DFT results

[r2SCAN+SOC] ordered Ba₀.₅Sr₀.₅TiN₂ (space group P4mm, tetragonal), conduction electrons (remark: The undoped crystal's own electrons and holes change the coefficient by 10 μV/K or more up to 10¹⁸ per cm³ at 900 K, and the second set's often at heavier doping and lower temperature too. Those values hang on the gap, and on giving electrons and holes the same relaxation time. r2SCAN usually makes a gap too narrow. HSE06 gives these bands a gap of 1.83 eV): thermopower at 300 K for a doping level of 1e+18 cm⁻³ = -459 μV K⁻¹, thermopower at 300 K for a doping level of 1e+19 cm⁻³ = -261 μV K⁻¹, thermopower at 300 K for a doping level of 1e+20 cm⁻³ = -77 μV K⁻¹
[r2SCAN shifted to the HSE06 gap+SOC] defect chalcopyrite CdIn2Te4 (space group I-4): calculated onset energy in excess of the band gap E_g = 0.13 eV, energy at which direct absorption first reaches 10 per micrometre = 2.35 eV, optical absorption coefficient for vertical transitions at a wavelength of 589 nm = 5.7 per μm, theoretical maximum power conversion efficiency of a 0.5 μm thick solar cell from direct absorption = 28.9 %
[r2SCAN] MgFeGe₂ (space group Cmcm, orthorhombic): principal EFG component V_zz at the Ge site = 11.2 ×10²¹ V/m², EFG asymmetry parameter η at the Ge site = 0.77, absolute value of eQV_zz/h at the germanium nucleus = 53.3 MHz, highest-frequency Ge NQR line = 8.44 MHz
[r2SCAN+rVV10] SiC₂N₄(110) (Pn-3m) with a Mo₅Si₃(110) (I4/mcm) overlayer, lattice match 2: minimum interfacial distance = 1.98 Å
[r2SCAN] Cr₂MnCo (space group P4mm, tetragonal): CIELAB lightness = 78, CIELAB a* = 2, CIELAB b* = -1, chroma C* = 2
[HSE06] Hf2AsP (space group R3m), (11-20) surface, 9.1 Å film (remark: doubtful: it includes the strain energy of another functional's geometry): surface energy γ = 1.88 J m-2
[DD-RSH-CAM] In₃AsSe₃ (space group Cm, monoclinic), substitutional Cl impurity at the Se site, 2a site at (0.18, 0, 0.09): ε(+1/0) − E_v = 1.15 eV, E_c − ε(+1/0) = 0.01 eV
[r2SCAN] Ca₂NiRhSn₄(100) surface (space group Amm2, orthorhombic), terminated by Sn over CaRh: electron work function = 4.11 eV
[r2SCAN+rVV10] BaO(100) (Fm-3m) with an As₂S₃(010) (P2₁/c) overlayer: work of separation = 0.57 J m-2, minimum interfacial distance = 1.76 Å, interface dipole barrier = 1.76 eV
[r2SCAN] K₂UZrS₄ (space group P2/m, monoclinic): mean Bader charge on potassium atoms = 0.79 e, mean Bader charge on uranium atoms = 1.90 e, mean Bader charge on zirconium atoms = 1.97 e, mean Bader charge on sulfur atoms = -1.36 e
[HSE06+SOC] K₄BeP₂ (space group R-3m, rhombohedral), holes: thermopower at 600 K for a doping level of 1e+18 cm⁻³ = 817 μV K⁻¹, thermopower at 600 K for a doping level of 1e+19 cm⁻³ = 619 μV K⁻¹, thermopower at 600 K for a doping level of 1e+20 cm⁻³ = 420 μV K⁻¹, thermopower at 600 K for a doping level of 1e+21 cm⁻³ = 219 μV K⁻¹
[r2SCAN] Ti2ZnGa (space group Fm-3m): Drude plasma energy ħΩ_p = 3.25 eV, √⟨v_F²⟩ = 3.28 ×10⁵ m/s, product of resistivity and mean free path = 16.0 ×10⁻¹⁶ Ω m², transport spin polarization = 67 %
[r2SCAN+U] RbCe₂Cl₆ (space group C2/c, monoclinic): mean Bader charge on rubidium atoms = 0.89 e, mean Bader charge on cerium atoms = 1.88 e, mean Bader charge on chlorine atoms = -0.78 e
[r2SCAN] BaPd₂InSn (space group P4/nmm, tetragonal): λ at the reflectance dip = 670 nm, reflectance at the dip minimum = 64 %
[r2SCAN] SrLa₈Co₄ (space group I4/m, tetragonal): CIELAB lightness = 80, CIELAB a* = 1, CIELAB b* = 1, chroma C* = 1
[r2SCAN+rVV10 with HSE06 band edges] SrMg₂Sb₂(0001) (P-3m1)/SrTiO₃(100) (Pm-3m) heterointerface: valence band offset of the film with respect to the substrate = 3.22 eV, conduction band offset of the film with respect to the substrate = 1.18 eV